First-principles data

| Formula | Symmetry | Functional | Thermal expansion coefficient along the a axis at room temperature [×10⁻⁶ K⁻¹] | Axial thermal expansivity (1/b)(db/dT) at room temperature [×10⁻⁶ K⁻¹] | αc(300 K) [×10⁻⁶ K⁻¹] |
|---|---|---|---|---|---|
| Zn4Se3S | R3m | r²SCAN | 7.8 | 7.8 | 7.6 |